Task: estimate the r2SCAN meta-GGA result for intermetallic La<sub>4</sub>YIn<sub>5</sub> (space group P4/mmm).
Answer: energy above the convex hull 19 meV atom⁻¹, cohesive energy of the solid 3.82 eV per atom, density of states at the Fermi level 0.43 per eV per atom, band-structure Sommerfeld coefficient γ<sub>band</sub> 10.2 mJ/(mol K²) and density 6.74 g/cc